PBEsol gives zirconium vanadium nitride (Zr₂VN₃) (space group Immm) (under uniaxial strain of +0.5% in the [100] direction) a maximum distance from Zr to its first-shell neighbors of 2.271 Å and an average strain perpendicular to the loading direction of -0.137 %.